| crystal | space group | case | method | remark | defect formation energy at mid-gap [eV] |
|---|---|---|---|---|---|
| Sr$_{2}$RhTaO$_{6}$ | No. 87 | oxygen-site vacancy, Wyckoff site 8h, x = 0.22, y = 0.29, z = 0, growth conditions giving the lowest defect formation energy | r²SCAN with HSE06 band edges | further charges may be stable | 2.52 |
| Ba$_{3}$(BO$_{3}$)As | No. 194 | barium-site vacancy, defect at 4f (1/3, 2/3, 0.6), optimal synthesis conditions for its formation | r²SCAN with HSE06 band edges | further charges may be stable | 0.58 |
| MgP$_{4}$ | No. 14 | sulfur replacing phosphorus, at (0.25, 0.21, 0.75), Wyckoff 4e, for the growth condition that minimizes the defect's E$_{f}$ | r²SCAN with HSE06 band edges | - | 1.30 |
| BaSr$_{2}$O$_{3}$ | No. 71 | strontium-site vacancy, growth conditions giving the lowest defect formation energy | r²SCAN with HSE06 band edges | further charges may be stable | 0.34 |
| zinc-blende CdS | - | sulfur self-interstitial, growth conditions giving the lowest defect formation energy | r²SCAN with HSE06 band edges | - | 1.61 |
| K$_{2}$AgAs$_{3}$Se$_{6}$ | No. 14 | barium replacing potassium, at (0.28, 0.63, 0.61), Wyckoff 4e, for the growth condition that minimizes the defect's E$_{f}$ | r²SCAN+rVV10 with HSE06 band edges | further charges may be stable | 0.61 |
| Mo$_{2}$O$_{4}$(P$_{2}$O$_{7}$) | No. 62 | fluorine replacing oxygen, 4c site (0.05, 0.25, 0.08), most favorable growth conditions for this defect | r²SCAN with HSE06 band edges | - | -0.19 |
| marcasite-type OsTe$_{2}$ | - | antimony replacing tellurium, growth conditions giving the lowest defect formation energy | r²SCAN with HSE06 band edges | further charges may be stable | 0.14 |
| WMoSe$_{4}$ | No. 187 | niobium replacing tungsten, growth conditions giving the lowest defect formation energy | r²SCAN+rVV10 with HSE06 band edges | - | -0.24 |
| Sr$_{4}$Cu$_{2}$O$_{7}$ | No. 14 | yttrium replacing strontium, Wyckoff position 4e at (0.29, 0.22, 0.21), chemical potentials fixed by the host's decomposition products | r²SCAN with HSE06 band edges | further charges may be stable | 0.12 |
| Mg$_{2}$SnGeN$_{4}$ | No. 31 | nickel replacing tin, in equilibrium with the host's decomposition products | r²SCAN with HSE06 band edges | - | 3.55 |
| Ba$_{5}$Se$_{4}$S | No. 71 | interstitial hydrogen atom, growth conditions giving the lowest defect formation energy | r²SCAN+rVV10 with HSE06 band edges | - | 1.34 |
| TiSn2O4 | P42/mbc | Ti on Sn's site, in the growth that favours it most | r²SCAN with HSE06 band edges | further charges may be stable | 1.98 |
| X2-Y$_{2}$SiO$_{5}$ | No. 15 | silicon-site vacancy, growth conditions giving the lowest defect formation energy | r²SCAN with HSE06 band edges | - | 4.31 |
| Mg$_{2}$TiO$_{4}$ | No. 91 | magnesium self-interstitial, growth conditions giving the lowest defect formation energy | r²SCAN with HSE06 band edges | further charges may be stable | -0.78 |
| alumotantite (AlTaO$_{4}$) | - | chlorine replacing oxygen, defect on 8d at 0.23, 0.19, 0.08, under the growth conditions where it forms most easily | r²SCAN with HSE06 band edges | further charges may be stable | 1.33 |
| 2H-YCuO2 | P63/mmc | F on O's site, in the growth that favours it most | r²SCAN with HSE06 band edges | - | 2.32 |
| rhombohedral Al$_{4}$C$_{3}$ | No. 166 | boron replacing carbon, at (0, 0, 0) on Wyckoff site 3a, growth optimized to form this defect | r²SCAN with HSE06 band edges | - | 0.10 |
| Cd3BeS4 | I-42m | interstitial Cd, in the growth that favours it most | r²SCAN with HSE06 band edges | - | 1.73 |
| InAl$_{3}$N$_{4}$ | No. 8 | nitrogen self-interstitial, in equilibrium with the host's decomposition products | r²SCAN with HSE06 band edges | - | 3.50 |
| β-BeO | - | beryllium-site vacancy, growth conditions giving the lowest defect formation energy | r²SCAN with HSE06 band edges | - | 0.17 |
| fergusonite terbium orthotantalate | - | H interstitial defect (H_i), defect formation energy minimized over growth conditions | r²SCAN with HSE06 band edges | - | 0.86 |
| SrCuScS$_{3}$ | No. 63 | magnesium replacing copper, growth conditions giving the lowest defect formation energy | r²SCAN with HSE06 band edges | - | 0.81 |
| titanite-type CaAlSiO$_{4}$F | - | aluminum-site vacancy, growth conditions giving the lowest defect formation energy | r²SCAN with HSE06 band edges | further charges may be stable | 2.14 |